Within DFT (PBE), CoNi3GeSi3 (Pm) (remark: doubtful: it includes the strain energy of another functional's geometry) is found to have a formation energy per atom of -0.43 eV per atom.
Within B3LYP, InBN2 (P-4m2) ((001) biaxial strain, ε = -0.5%) is found to have a theoretical bandgap of 2.45 eV.
Within hybrid DFT (HSE06), Ga2Si2O7 (C2/m) is found to have a theoretical Eg (direct) of 5.74 eV.
VZrTiN3 (I4mm) (cell parameters taken from HfZrTiN3) was studied in DFT (LDA), where its magnetization M equals 0.01 μ_B/atom.
Fr2ThBr6 (Fm-3m) was studied in r²SCAN+rVV10, where its theoretical density equals 5.48 g/cm^3 and its E_compound − E_competing phases equals -81 meV per atom.
Ti2GaO (P6_3/mmc) was studied in r²SCAN+rVV10, where its magnetization M equals 0.00 μ_B/atom.
As measured, RbF (Fm-3m) at ambient pressure has a C11 of 55.3 GPa (295 K). As measured, RbF (NaCl structure, Fm-3m) at ambient pressure has a shear modulus of 12.84 GPa (polycrystal, 298 K, Voigt-Reuss-Hill average of single-crystal constants, from single-crystal elastic constants), a Young's modulus of 33.35 GPa (polycrystal, 298 K, Voigt-Reuss-Hill average of single-crystal constants, from single-crystal elastic constants) and a C44 of 9.25 GPa (single crystal, 298 K, adiabatic, ultrasonic). As measured, RbF (NaCl type, Fm-3m) at ambient pressure has a C12 of 14 GPa (single crystal, 298 K). rock salt RbF (Fm-3m) (3 GPa) was studied in DFT (PBEsol), where its Voigt–Reuss–Hill shear modulus equals 16.33 GPa, its aggregate Young's modulus Y (VRH) equals 43.58 GPa, its elastic stiffness constant C11 equals 93.58 GPa, its elastic stiffness constant C12 equals 18.93 GPa and its elastic stiffness constant C44 equals 8.68 GPa.
Within PET-MAD-S 1.6 (machine-learned potential), beta1-Ni3Si (uniaxial [111] strain of -1.6%) is found to have a lowest zone-center optical phonon frequency (negative if imaginary) of 208.3 cm-1.